monoclinic Ca₂O₁₂Si₄Zr [P2₁/m], (010) slab, outermost layer half a plane of CaZr, subsurface 2 O by r2SCAN → surface energy 1.58 J/m²
tetragonal GaMn₂NNi [P4/mmm] by r2SCAN → log moment slope with log volume 0.87, hydrostatic bulk modulus 146 GPa
2H-molybdenum(IV) telluride, hole-type charge carriers by PBEsol on HSE06 bands + spin-orbit coupling → density of states mass of all valleys at 300 K 1.9 m_e, effective density of states at 300 K 6.3 ×10¹⁹ per cm³, modelled Seebeck coefficient at 1e18 per cm3 at 300 K 520 μV/K, modelled highest power factor at 300 K 28 μW/(cm K²), electronic permittivity 14.4, static permittivity 15.6
tetragonal BiNpO₆Pb [P4₂nm] by r2SCAN → hole mass (in the ab plane) 1.2 m_e, hole mass (along c) 2.3 m_e
tetragonal CuIn₅Sc [P4/mmm] by r2SCAN → elastic constant (C11) 99.4 GPa, elastic constant (C12) 36.9 GPa, elastic constant (C13) 58.4 GPa, elastic constant (C33) 89.6 GPa, elastic constant (C44) 12.4 GPa, elastic constant (C66) 26.0 GPa
tetragonal GaRbTe₂ [I4/mcm] by HSE06 → energy of formation -0.82 eV per atom
tetragonal AlSeTi [P4/nmm] by PBEsol → bulk modulus 106 GPa
monoclinic AuCsSSe₂ [C2/c] by r²SCAN+rVV10 → nearest neighbours (Se–S) 2.26 Å, nearest neighbours (Au–Se) 2.42 Å, nearest neighbours (Cs–Se) 3.54 Å